First-principles data

When TaSbO4 (C2/c) is calculated with DFT-r2SCAN, the cell volume V (24 atoms) is 316.8 Å³ and the volume per atom is 13.20 Å³.
When In2Al3P5 (Imm2) is calculated with DFT-PBEsol, the cell volume V is 445.3 Å³ and the number of formula units Z is 2.